Task: estimate the r2SCAN meta-GGA result for PbCu₂O₃ (space group C2/c).
Answer: calculated density 7.79 g/cm³, decomposition energy (negative if stable) 38 meV/atom and cohesive energy (E_coh) 4.08 eV per atom

Task: estimate the r2SCAN meta-GGA result for MoN (space group P6̄m2) (no spin).
Answer: calculated density 9.11 g/cm³, cohesive energy (E_coh) 5.67 eV per atom and N(E_F) 0.489 per eV per atom
When MoN (hexagonal) is measured, the density is 9.18 g/cm³ (theoretical density).

Q: What does DFT (PBE) give for HfRe (space group Pm-3m)?
A: The calculated density is 17.18 g/cm³, the decomposition energy (negative if stable) is 27 meV/atom, the cohesive energy (E_coh) is 7.40 eV per atom and the N(E_F) is 0.69 per eV per atom.

Q: What does r2SCAN meta-GGA give for MgMoO₄ (space group Cmcm)?
A: The calculated density is 3.90 g/cm³, the decomposition energy (negative if stable) is 8 meV/atom and the cohesive energy (E_coh) is 5.60 eV per atom.

Q: What does r2SCAN meta-GGA give for Eu2RhSi3 (space group C2221)?
A: The calculated density is 6.54 g/cm³, the decomposition energy (negative if stable) is 80 meV/atom, the cohesive energy (E_coh) is 4.70 eV per atom and the N(E_F) is 0.97 per eV per atom.

Q: What does r2SCAN meta-GGA give for Li2TcO3 (space group C2/m)?
A: The calculated density is 5.10 g/cm³.

Q: What does r2SCAN meta-GGA give for CaIn₂P₂ (space group P3̄m1)?
A: The calculated density is 4.37 g/cm³, the decomposition energy (negative if stable) is 68 meV/atom and the cohesive energy (E_coh) is 3.44 eV per atom.

Q: What does r2SCAN meta-GGA give for PbCu₂S₂ (space group I4/mmm)?
A: The calculated density is 7.39 g/cm³, the decomposition energy (negative if stable) is 66 meV/atom and the cohesive energy (E_coh) is 3.64 eV per atom.

Task: estimate the r2SCAN meta-GGA result for Cu₃Mg₂V₂O₁₀ (space group P3̄m1).
Answer: calculated density 2.81 g/cm³, decomposition energy (negative if stable) 37 meV/atom and cohesive energy (E_coh) 5.14 eV per atom

Task: estimate the r2SCAN+rVV10 result for Ba₂Fe₂O₅ (space group C2/c).
Answer: calculated density 6.05 g/cm³ and cohesive energy (E_coh) 5.55 eV per atom

Task: estimate the r2SCAN meta-GGA result for ThCoC (space group P42/mmc).
Answer: calculated density 10.10 g/cm³, decomposition energy (negative if stable) 3 meV/atom, cohesive energy (E_coh) 6.40 eV per atom and N(E_F) 0.45 per eV per atom

Task: estimate the r2SCAN meta-GGA result for Ta3Co2Si2P (space group Cmcm).
Answer: calculated density 11.62 g/cm³, decomposition energy (negative if stable) 84 meV/atom, cohesive energy (E_coh) 6.44 eV per atom and N(E_F) 0.29 per eV per atom

Task: estimate the r2SCAN+rVV10 result for Rb₂AgP (space group Cmcm).
Answer: calculated density 4.23 g/cm³, decomposition energy (negative if stable) -55 meV/atom and cohesive energy (E_coh) 2.51 eV per atom

Q: What does r2SCAN meta-GGA give for LuPd₂Al (space group Fm3̄m)?
A: The calculated density is 10.06 g/cm³, the decomposition energy (negative if stable) is 44 meV/atom, the cohesive energy (E_coh) is 4.95 eV per atom and the N(E_F) is 0.44 per eV per atom.

Task: estimate the DFT (PBEsol) result for HfVFe₂ (space group Fm3̄m).
Answer: calculated density 10.76 g/cm³ and N(E_F) 0.97 per eV per atom

Task: estimate the r2SCAN+rVV10 result for AsOBr (space group Pbcm).
Answer: calculated density 4.11 g/cm³, decomposition energy (negative if stable) 45 meV/atom and cohesive energy (E_coh) 3.35 eV per atom